Computed values

Crystal & Space group & Theory & Result \\
\hline
Ca4Zn2Ga & R-3m & DFT (r2SCAN) & interband ε$_{2}$ at 0.5 eV 66; interband ε$_{2}$ at 0.75 eV 53; interband ε$_{2}$ at 1 eV 49; interband ε$_{2}$ at 1.25 eV 24; interband ε$_{2}$ at 1.5 eV 18; interband ε$_{2}$ at 2 eV 7.4 \\
BaPt$_{2}$Sn$_{2}$ & C2/m, #12 & DFT (r2SCAN) & interband ε$_{2}$ at 0.5 eV 38; interband ε$_{2}$ at 0.75 eV 37; interband ε$_{2}$ at 1 eV 25; interband ε$_{2}$ at 1.25 eV 27; interband ε$_{2}$ at 1.5 eV 22; interband ε$_{2}$ at 2 eV 14 \\
Ti2TaC2 & C2/c & DFT (r2SCAN) & interband ε$_{2}$ at 3 eV 12; interband ε$_{2}$ at 5 eV 11 \\
ThRh2 & P63/mmc & DFT (r2SCAN) & interband ε$_{2}$ at 3 eV 20; interband ε$_{2}$ at 5 eV 14 \\
LaFeNi$_{4}$ & P$\bar{6}$m2, #187 & DFT (r2SCAN) & interband ε$_{2}$ at 0.5 eV 46; interband ε$_{2}$ at 0.75 eV 46; interband ε$_{2}$ at 1 eV 53; interband ε$_{2}$ at 1.25 eV 46; interband ε$_{2}$ at 1.5 eV 33; interband ε$_{2}$ at 2 eV 25 \\
MgPtAu & Cm & DFT (r2SCAN) & interband ε$_{2}$ at 3 eV 12; interband ε$_{2}$ at 5 eV 5.7 \\
Ca2Pd2Ga3 & C2/m & DFT (r2SCAN) & interband ε$_{2}$ at 0.5 eV 63; interband ε$_{2}$ at 0.75 eV 46; interband ε$_{2}$ at 1 eV 29; interband ε$_{2}$ at 1.25 eV 21; interband ε$_{2}$ at 1.5 eV 19; interband ε$_{2}$ at 2 eV 16 \\
Ag$_{5}$GeTe$_{6}$ & C2/m, #12 & r2SCAN+rVV10 & interband ε$_{2}$ at 0.5 eV 142; interband ε$_{2}$ at 0.75 eV 58; interband ε$_{2}$ at 1 eV 26; interband ε$_{2}$ at 1.25 eV 13; interband ε$_{2}$ at 1.5 eV 8.5; interband ε$_{2}$ at 2 eV 8.1 \\
ScMg$_{5}$ & Cmmm, #65 & DFT (r2SCAN) & interband ε$_{2}$ at 3 eV 10; interband ε$_{2}$ at 5 eV 1.8 \\
CaLa & P$\bar{3}$m1, #164 & DFT (r2SCAN) & interband ε$_{2}$ at 0.5 eV 62; interband ε$_{2}$ at 0.75 eV 44; interband ε$_{2}$ at 1 eV 31; interband ε$_{2}$ at 1.25 eV 27; interband ε$_{2}$ at 1.5 eV 23; interband ε$_{2}$ at 2 eV 17 \\
Sc$_{5}$Pt$_{2}$As & I4/mcm, #140 & DFT (r2SCAN) & interband ε$_{2}$ at 0.5 eV 65; interband ε$_{2}$ at 0.75 eV 50; interband ε$_{2}$ at 1 eV 36; interband ε$_{2}$ at 1.25 eV 28; interband ε$_{2}$ at 1.5 eV 21; interband ε$_{2}$ at 2 eV 12 \\
La$_{2}$Pd$_{2}$Ga & P4/mbm, #127 & DFT (r2SCAN) & interband ε$_{2}$ at 3 eV 11; interband ε$_{2}$ at 5 eV 7.1 \\